ordered Hg0.5Zn0.5S in Cm, #8, point defect V_S, Wyck. 2a, frac. coords. 0.44 0 0.78, most defect-favoring growth limit; r²SCAN with HSE06 band edges; defect formation energy at the valence band maximum (q = +2) -0.39 eV; defect formation energy at the valence band maximum (q = 0) 1.16 eV; defect formation energy at the valence band maximum (q = -1) 3.23 eV; defect formation energy at the valence band maximum (q = -2) 4.60 eV
Sr3SiO in Pnma, Sr vacancy, site 4c at 0.01 0.25 0.06, in the growth that favours it most; r²SCAN+rVV10 with HSE06 band edges (remark: From another starting structure this defect rearranged the whole cell, so a lower form exists, its energies are upper limits, and its levels may be wrong); defect formation energy at the valence band maximum (q = 0) 2.06 eV; defect formation energy at the valence band maximum (q = -1) 2.06 eV; defect formation energy at the valence band maximum (q = -2) 2.08 eV
ScCuSrS3 in Cmcm, #63, point defect Zr_Sc, Δμ at the growth limit of lowest defect ΔHf; r²SCAN with HSE06 band edges (remark: further charges may be stable); defect formation energy at the valence band maximum (q = +1) -1.09 eV; defect formation energy at the valence band maximum (q = 0) 0.47 eV; defect formation energy at the valence band maximum (q = -1) 2.88 eV
NaLiB2N2H10 in P-1, P on N's site, site 2i at 0.11 0.76 0.14, in equilibrium with the phases into which the crystal would decompose; r²SCAN with HSE06 band edges; defect formation energy at the valence band maximum (q = +2) -2.57 eV
ZnGeAsP in Cc, #9, point defect C_P, Δμ at the growth limit of lowest defect ΔHf; r²SCAN with HSE06 band edges; defect formation energy at the valence band maximum (q = 0) 2.50 eV; defect formation energy at the valence band maximum (q = -1) 2.52 eV
SrSnP2O8 in C2/c, #15, point defect Al_Sn, Δμ at the growth limit of lowest defect ΔHf; r²SCAN with HSE06 band edges (remark: further charges may be stable); defect formation energy at the valence band maximum (q = +1) 1.84 eV; defect formation energy at the valence band maximum (q = -1) 2.88 eV
Ca3ZrSi2O9 in P21/c, Zr on Si's site, site 4e at 0.17 0.62 0.68, in the growth that favours it most; r²SCAN with HSE06 band edges; defect formation energy at the valence band maximum (q = +3) 0.25 eV; defect formation energy at the valence band maximum (q = 0) 2.18 eV; defect formation energy at the valence band maximum (q = -1) 7.71 eV; defect formation energy at the valence band maximum (q = -2) 13.64 eV; defect formation energy at the valence band maximum (q = -3) 19.06 eV; defect formation energy at the valence band maximum (q = -4) 25.28 eV
C in Fd-3m, #227, point defect Sb_C, Δμ at the growth limit of lowest defect ΔHf; r²SCAN with HSE06 band edges (remark: further charges may be stable); defect formation energy at the valence band maximum (q = +1) 12.39 eV; defect formation energy at the valence band maximum (q = 0) 17.45 eV
MgGeN2 in I-42d, #122, point defect V_Ge, in equilibrium with the host's decomposition products; r²SCAN with HSE06 band edges; defect formation energy at the valence band maximum (q = +4) 3.06 eV; defect formation energy at the valence band maximum (q = +3) 3.41 eV; defect formation energy at the valence band maximum (q = +2) 4.18 eV; defect formation energy at the valence band maximum (q = +1) 5.58 eV; defect formation energy at the valence band maximum (q = 0) 7.82 eV; defect formation energy at the valence band maximum (q = -1) 10.43 eV
Zn2Ge2AsP3 in C2, #5, point defect As_P, 4c site (0.25, 0.26, 0.74), most favorable growth conditions for this defect; r²SCAN with HSE06 band edges; defect formation energy at the valence band maximum (q = 0) 0.04 eV
Bi2TeO6 in P21/c, #14, point defect V_O, Wyckoff position 4e at (0.14, 0.09, 0.22), chemical potentials fixed by the host's decomposition products; r²SCAN with HSE06 band edges (remark: further charges may be stable); defect formation energy at the valence band maximum (q = +2) -1.77 eV; defect formation energy at the valence band maximum (q = +1) 0.56 eV; defect formation energy at the valence band maximum (q = 0) 2.60 eV
BiO2 in C2/c, #15, point defect V_Bi, Wyckoff position 4e at (0, 0.23, 0.25), chemical potentials fixed by the host's decomposition products; r²SCAN with HSE06 band edges (remark: further charges may be stable); defect formation energy at the valence band maximum (q = +3) 0.66 eV; defect formation energy at the valence band maximum (q = +2) 1.62 eV; defect formation energy at the valence band maximum (q = +1) 2.97 eV; defect formation energy at the valence band maximum (q = -1) 5.99 eV; defect formation energy at the valence band maximum (q = -2) 7.52 eV; defect formation energy at the valence band maximum (q = -3) 8.65 eV
Ba2SrWO6 in R-3, O vacancy, in the growth that favours it most; r²SCAN with HSE06 band edges (remark: further charges may be stable); defect formation energy at the valence band maximum (q = +2) -6.12 eV; defect formation energy at the valence band maximum (q = +1) -2.60 eV
Zn3Cu6As4S12 in R3, #146, point defect V_As, 9b site (0.16, 0.12, 1.0), under growth conditions most favorable to the defect; r²SCAN with HSE06 band edges; defect formation energy at the valence band maximum (q = +1) 1.97 eV; defect formation energy at the valence band maximum (q = -2) 3.10 eV; defect formation energy at the valence band maximum (q = -3) 4.68 eV
Ag2GeTeS2 in Imm2, #44, vanadium at the germanium position, Δμ at the growth limit of lowest defect ΔHf; r²SCAN+rVV10 with HSE06 band edges; defect formation energy at the valence band maximum (q = +1) 1.19 eV; defect formation energy at the valence band maximum (q = 0) 1.17 eV; defect formation energy at the valence band maximum (q = -1) 2.05 eV; defect formation energy at the valence band maximum (q = -2) 3.91 eV
ZnCs3H5 in I4/mcm, #140, point defect Cs_i, in equilibrium with the host's decomposition products; r²SCAN with HSE06 band edges; defect formation energy at the valence band maximum (q = +1) -0.84 eV; defect formation energy at the valence band maximum (q = 0) 2.77 eV
orthorhombic ZrCaO3 in Pnma, #62, point defect Cl_O, 4c site (0.46, 0.25, 0.61), most favorable growth conditions for this defect; r²SCAN with HSE06 band edges (remark: further charges may be stable); defect formation energy at the valence band maximum (q = +1) -2.44 eV; defect formation energy at the valence band maximum (q = 0) 2.97 eV
SrBa2TeO6 in R-3, #148, point defect Sr_Ba, Δμ at the growth limit of lowest defect ΔHf; r²SCAN with HSE06 band edges (remark: further charges may be stable); defect formation energy at the valence band maximum (q = 0) 0.18 eV
In2BiSe4 in P4/nnc, #126, point defect Sb_Se, Δμ at the growth limit of lowest defect ΔHf; r²SCAN+rVV10 with HSE06 band edges; defect formation energy at the valence band maximum (q = +3) 0.00 eV; defect formation energy at the valence band maximum (q = +2) 0.36 eV; defect formation energy at the valence band maximum (q = +1) 0.74 eV; defect formation energy at the valence band maximum (q = 0) 1.15 eV; defect formation energy at the valence band maximum (q = -1) 1.93 eV
zinc-blende Ge0.5Si0.5 in F-43m, #216, point defect W_i, Δμ at the growth limit of lowest defect ΔHf; r²SCAN with HSE06 band edges; defect formation energy at the valence band maximum (q = +3) 5.21 eV; defect formation energy at the valence band maximum (q = +2) 4.72 eV; defect formation energy at the valence band maximum (q = +1) 4.48 eV; defect formation energy at the valence band maximum (q = 0) 4.84 eV; defect formation energy at the valence band maximum (q = -1) 6.28 eV
TaO5P in Pnma, #62, point defect V_Ta, Δμ at the growth limit of lowest defect ΔHf; r²SCAN with HSE06 band edges (remark: further charges may be stable; By its imaginary polar vibration the perfect crystal would distort at 0 K, and these numbers are for the undistorted form); defect formation energy at the valence band maximum (q = -3) 15.65 eV; defect formation energy at the valence band maximum (q = -4) 18.86 eV; defect formation energy at the valence band maximum (q = -5) 21.54 eV
SrSbS2F in P-1, Sn on Sb's site, site 2i at 0.27 0.6 0.63, in the growth that favours it most; r²SCAN+rVV10 with HSE06 band edges; defect formation energy at the valence band maximum (q = +1) -0.08 eV; defect formation energy at the valence band maximum (q = 0) 0.69 eV; defect formation energy at the valence band maximum (q = -1) 1.86 eV
Be2GeSiAs4 in I-4, Al on Ge's site, in the growth that favours it most; r²SCAN with HSE06 band edges; defect formation energy at the valence band maximum (q = 0) 0.59 eV; defect formation energy at the valence band maximum (q = -1) 0.63 eV
alpha-MgSO4, point defect Cl_O, 8g site at (0.23, 0.46, 0.25), under growth conditions most favorable to the defect; r²SCAN with HSE06 band edges; defect formation energy at the valence band maximum (q = +1) -0.31 eV; defect formation energy at the valence band maximum (q = 0) 2.78 eV; defect formation energy at the valence band maximum (q = -1) 7.36 eV
ZnIn2Se2S2 in P1, In vacancy, site 1a at 0.5 0.49 0.0, in the growth that favours it most; r²SCAN+rVV10 with HSE06 band edges; defect formation energy at the valence band maximum (q = +3) 1.67 eV; defect formation energy at the valence band maximum (q = +2) 1.71 eV; defect formation energy at the valence band maximum (q = +1) 1.96 eV; defect formation energy at the valence band maximum (q = 0) 3.37 eV; defect formation energy at the valence band maximum (q = -1) 3.86 eV; defect formation energy at the valence band maximum (q = -2) 5.03 eV
Be2GeSiP4 in I-4, #82, point defect V_P, Δμ at the growth limit of lowest defect ΔHf; r²SCAN with HSE06 band edges; defect formation energy at the valence band maximum (q = +1) 1.64 eV; defect formation energy at the valence band maximum (q = 0) 2.48 eV; defect formation energy at the valence band maximum (q = -1) 3.93 eV
Zn2Sr2As3 in C2/m, #12, point defect Sn_As, Wyckoff position 4i (0.43, 0, 0.38), at the chemical potential limit that most favours the defect; r²SCAN with HSE06 band edges; defect formation energy at the valence band maximum (q = +1) 1.26 eV; defect formation energy at the valence band maximum (q = 0) 1.41 eV; defect formation energy at the valence band maximum (q = -1) 1.94 eV
HfCu2Te3 in C2/m, #12, point defect Mg_Cu, Wyckoff position 4i (0.05, 0, 0.15), at the chemical potential limit that most favours the defect; r²SCAN with HSE06 band edges; defect formation energy at the valence band maximum (q = +1) 0.83 eV; defect formation energy at the valence band maximum (q = 0) 1.32 eV
ZnInGaO4 in R3m, Er on Ga's site, in the growth that favours it most; r²SCAN with HSE06 band edges; defect formation energy at the valence band maximum (q = 0) 1.05 eV
GeSb4S7 in P21/m, #11, point defect Ni_Ge, Δμ at the growth limit of lowest defect ΔHf; r²SCAN+rVV10 with HSE06 band edges (remark: further charges may be stable); defect formation energy at the valence band maximum (q = +2) 0.91 eV; defect formation energy at the valence band maximum (q = +1) 0.90 eV; defect formation energy at the valence band maximum (q = 0) 0.91 eV; defect formation energy at the valence band maximum (q = -1) 1.93 eV; defect formation energy at the valence band maximum (q = -2) 3.13 eV
ordered SrSe0.2S0.8 in C2/m, #12, point defect V_Sr, Wyck. 2a, frac. coords. 0 0 0, most defect-favoring growth limit; r²SCAN+rVV10 with HSE06 band edges; defect formation energy at the valence band maximum (q = -2) 4.66 eV
C20H4F10O6 in P21/c, F vacancy, site 4e at 0.1 0.03 0.67, in the growth that favours it most; r²SCAN+rVV10 with HSE06 band edges; defect formation energy at the valence band maximum (q = +1) -0.03 eV; defect formation energy at the valence band maximum (q = 0) 0.46 eV; defect formation energy at the valence band maximum (q = -1) 3.71 eV